Computed values

According to revPBE, barium lithium fluoride (LiBaF$_3$) [Pm$\bar{3}$m, No. 221] has a unit cell volume (Z = 1) of 68.90 Å³.
At the PET-MAD-S 1.6 (machine-learned potential) level, As₄Na₄SbV [I222] shows a unit cell volume (20 atoms) of 536.1 Å³ and a volume per atom of 26.80 Å³.
According to DFT (PBEsol), LiNbF$_3$ [R$\bar{3}$, No. 148] has a cell volume V (hexagonal axes) of 314.8 Å³ and a number of formula units Z of 6.
According to r²SCAN+rVV10, K2PaF7 [C2/c] has a unit cell volume of 594.0 Å³ and a number of formula units Z of 4.
According to DFT (r2SCAN), Y$_4$ZrN$_5$ [C2/m, No. 12] has a unit cell volume (20 atoms) of 279.8 Å³ and a volume per atom of 13.99 Å³.
At the SevenNet-l3i5 (machine-learned potential) level, lead magnoniobate (Pb$_3$MgNb$_2$O$_9$) [P$\bar{3}$m1, No. 164] shows a cell volume V (Z = 1) of 206.3 Å³.
According to DFT (PBEsol), Ca$_2$PdPt$_2$ [Immm, No. 71] has a cell volume V of 204.4 Å³ and a number of formula units Z of 2.
At the PET-OMat-S+D3(BJ) (machine-learned potential) level, GaAl$_4$As$_2$Sb$_3$ [I$\bar{4}$m2, No. 119] shows a cell volume of 530.6 Å³, a number of atoms in the cell of 20 and a volume per atom of 26.53 Å³.
At the AM05 level, SrCd2P2 [P-3m1] shows a unit-cell volume of 116.7 Å³, a number of atoms in the cell of 5 and a volume per atom of 23.35 Å³.
According to HISS, TaZnNi [P6$_3$/mmc, No. 194] has a unit cell volume of 82.76 Å³ and a number of formula units Z of 2.
At the Stillinger-Weber (force field) level, Hg$_2$Zn$_3$S$_4$Te [Cm, No. 8] shows a cell volume V of 473.5 Å³ and a number of formula units Z of 2.
At the DFT (PBEsol) level, ScGaN$_2$ [P3m1, No. 156] shows a unit-cell volume of 51.03 Å³ and a number of formula units Z of 1.